First-principles data

[r²SCAN+rVV10] triclinic AlC₃N₃Cl₆ [#2]: shortest C–N bond length = 1.31 angstrom, shortest C–Cl bond length = 1.68 angstrom, shortest Al–N bond length = 2.01 angstrom, shortest Al–Cl bond length = 2.11 angstrom
[r2SCAN meta-GGA] orthorhombic Ti₄Co₃Zn [#47]: elastic tensor component C11 = 230 GPa, elastic tensor component C12 = 107 GPa, elastic tensor component C13 = 101 GPa, elastic tensor component C22 = 268 GPa, elastic tensor component C23 = 69.4 GPa, elastic tensor component C33 = 275 GPa
[r2SCAN meta-GGA] tetragonal NaAgInF₆ [#102]: total magnetic moment per atom = 0.00 μB per atom
[r²SCAN+rVV10] Sr2SiSe2S2 [P21/m]: gravimetric heat capacity at constant volume (298 K) = 0.373 kJ/(kg K)
[r²SCAN+rVV10] triclinic C₁₄H₁₄O₆ [#2]: volume = 8.9 A^3/atom
[RPA+ on HSE06's orbitals] ordered zinc-blende InGaAs₂, interstitial N (Nᵢ) diffusion, q = 0, unpaired electrons: 1 (remark: In r2SCAN, at the highest saddle, a mostly filled level lies 0.45 eV above the host's conduction edge, so with that method's gap the defect may not hold this charge there; The program warned of gap_may_close and lost_moment): hopping barrier within the (0 0 1) plane = 0.78 eV
[DFT (PBEsol)] monoclinic Ti₃MoN₂ [#12], (100)-oriented surface, film thickness 8.5 Å: electron work function = 3.44 eV
[r2SCAN meta-GGA] tetragonal MnRhAl₂ [#123]: n(Mn 3d) per atom summed over filled states = 5.9, centroid of the occupied Mn 3d PDOS (EF = 0) = -2.27 eV, n(Rh 4d) per atom summed over filled states = 8.5, centroid of the occupied Rh 4d PDOS (EF = 0) = -3.25 eV, n(Al 3p) per atom summed over filled states = 2.2, centroid of the occupied Al 3p PDOS (EF = 0) = -4.12 eV
[r2SCAN meta-GGA] orthorhombic Mg₃PdPt₂ [#65]: formation enthalpy = -0.85 eV/atom
[r²SCAN with spin–orbit coupling] monoclinic In₂Ti₂O₇ [#12], conduction-band electrons: S at carrier concentration 1e+18 cm⁻³ and T = 300 K = -676 μV/K, S at carrier concentration 1e+19 cm⁻³ and T = 300 K = -478 μV/K, S at carrier concentration 1e+20 cm⁻³ and T = 300 K = -288 μV/K, S at carrier concentration 1e+21 cm⁻³ and T = 300 K = -118 μV/K
[r²SCAN+rVV10] monoclinic La₄IrPtSe₂ [#10]: elastic tensor component C44 = 24.1 GPa, elastic tensor component C55 = 26.4 GPa, elastic tensor component C66 = 33.9 GPa, elastic tensor component C15 = -11.3 GPa, elastic tensor component C25 = 9.8 GPa, elastic tensor component C35 = 0.1 GPa
[r²SCAN with spin–orbit coupling] orthorhombic SrAg₂SiSe₄ [#23], conduction-band electrons (remark: The undoped crystal's own electrons and holes change the coefficient by 10 μV/K or more up to 10¹⁸ per cm³ at 900 K, and the second set's often at heavier doping and lower temperature too. Those values hang on the gap, and on giving electrons and holes the same relaxation time. r2SCAN usually makes a gap too narrow. HSE06 gives these bands a gap of 0.97 eV): highest power factor normalised by the relaxation time at 300 K = 2.2 ×10¹⁰ W/(m K² s), highest power factor normalised by the relaxation time at 600 K = 11 ×10¹⁰ W/(m K² s), highest power factor normalised by the relaxation time at 900 K = 23 ×10¹⁰ W/(m K² s)
[r²SCAN+rVV10 with HSE06 band edges] wurtz-stannite Cu₂HgSiS₄(110)/cuprite Cu₂O(111) heterointerface: Ev(film) - Ev(substrate) = -0.18 eV, Ec(film) - Ec(substrate) = -0.49 eV
[r²SCAN+U] Sr2InPuO6 [P21/c]: formation energy relative to the convex hull = 2 meV per atom, theoretical density = 7.19 g/cc
[r²SCAN+rVV10 with HSE06 band edges] LiAl(NH2)4 [P21/c], Al on Li's site, in equilibrium with the phases into which the crystal would decompose (remark: further charges may be stable): formation energy at the VBM for charge state +2 = -3.08 eV, formation energy at the VBM for charge state +1 = 0.17 eV, formation energy at the VBM for charge state 0 = 4.05 eV
[r2SCAN meta-GGA] orthorhombic Zr₃CTe [#63]: imaginary part of the dielectric constant due to interband transitions at 0.5 eV = 62, imaginary part of the dielectric constant due to interband transitions at 0.75 eV = 54, imaginary part of the dielectric constant due to interband transitions at 1 eV = 44, imaginary part of the dielectric constant due to interband transitions at 1.25 eV = 32, imaginary part of the dielectric constant due to interband transitions at 1.5 eV = 23, imaginary part of the dielectric constant due to interband transitions at 2 eV = 17